First-principles data

- BaSmBi in I4/mmm: r2SCAN (remark: 4f moments left out) magnetic moment 0.8 μB/formula unit